compound	symmetry	method	remark	ratio of bulk modulus to shear modulus	v_l [km s⁻¹]	S-wave velocity V_S [km s⁻¹]	v_m [km s⁻¹]	Debye temperature T_D [K]	minimum phonon thermal conductivity [W m-1 K-1]	measured
Sb (antimony)	Cmce, No. 64	r²SCAN+rVV10	metallic, and in good metals electrons carry most of the heat	1.79	2.62	1.49	1.65	155	0.31	Sb (R-3m): longitudinal speed of sound 3420 m/s; Sb (rhombohedral, R-3m): Debye temperature 211 K (0 K); Sb (α-As type, R-3m): transverse speed of sound 1.8 km/s
C6H6BFO2	P21/c	r²SCAN+rVV10	-	1.87	4.07	2.27	2.53	360	1.1	-
Cs2US4	I4/mmm	r²SCAN+rVV10	-	2.92	3.24	1.57	1.76	164	0.34	-
IrScO4	P21/c, No. 14	r2SCAN meta-GGA	-	2.62	6.25	3.15	3.53	470	1.4	-
Ca2Rh2Sn	Immm	r2SCAN meta-GGA	metallic, and in good metals electrons carry most of the heat	2.51	4.48	2.28	2.56	272	0.64	-
SrYCuSe2S	Cmcm	r2SCAN meta-GGA	-	1.77	4.45	2.53	2.81	293	0.65	-
ordered Hf0.5Ti0.5Se2	P2/m, No. 10	r²SCAN+rVV10	-	1.43	3.33	2.00	2.22	230	0.50	-
SnZnTi4C2	P-6m2, No. 187	r2SCAN meta-GGA	metallic, and in good metals electrons carry most of the heat	1.47	6.77	4.05	4.48	550	1.4	-
PdSr2BaO5	Immm, No. 71	r2SCAN meta-GGA	-	1.85	5.64	3.16	3.52	422	1.1	-
Ni4TiHf2Ge4	Immm, No. 71	r2SCAN meta-GGA	metallic, and in good metals electrons carry most of the heat	1.80	5.52	3.11	3.46	424	1.1	-
BiAlCl6	P21/c	r²SCAN+rVV10	-	1.56	2.53	1.48	1.65	161	0.33	-
Y8Ge3PTe4	R-3m, No. 166	r²SCAN+rVV10	metallic, and in good metals electrons carry most of the heat	1.49	4.84	2.88	3.19	317	0.66	-
SnIr2Sc3	P4/mmm, No. 123	r2SCAN meta-GGA	metallic, and in good metals electrons carry most of the heat	2.14	4.47	2.40	2.68	300	0.73	-
MgSrSb2	Pnma, No. 62	r²SCAN+rVV10	metallic, and in good metals electrons carry most of the heat	1.36	3.90	2.37	2.62	252	0.50	-
AgZn3	Cmcm	r2SCAN meta-GGA	metallic, and in good metals electrons carry most of the heat	2.33	4.31	2.25	2.52	305	0.81	-
AlLaSr	Cmcm, No. 63	r2SCAN meta-GGA	metallic, and in good metals electrons carry most of the heat	1.43	3.52	2.12	2.34	206	0.38	-
Fe6CoIr	P4/mmm	r2SCAN meta-GGA	metallic, and in good metals electrons carry most of the heat	2.12	5.84	3.14	3.51	455	1.3	-
SnGaSr2P	P21/m, No. 11	r²SCAN+rVV10	-	1.60	3.97	2.32	2.57	246	0.49	-
Sc3Mg3Pt2Au	P-62m	r2SCAN meta-GGA	metallic, and in good metals electrons carry most of the heat	7.31	3.89	1.32	1.50	167	0.51	-
NiCaGeN	P4/nmm, No. 129	r2SCAN meta-GGA	metallic, and in good metals electrons carry most of the heat	2.13	6.01	3.23	3.61	438	1.2	-
SOCl2 (thionyl chloride)	P21/c, No. 14	r²SCAN+rVV10	-	1.57	2.86	1.68	1.86	195	0.43	-
CaLaAuSn	F-43m	r2SCAN meta-GGA	metallic, and in good metals electrons carry most of the heat	2.30	3.45	1.81	2.03	199	0.43	-
SnRhCuSe4	Imma, No. 74	r2SCAN meta-GGA	-	2.09	4.45	2.40	2.68	286	0.66	-
K4Ni(N3)6·2H2O	P-1, No. 2	r2SCAN meta-GGA	-	3.47	3.91	1.78	2.01	252	0.74	-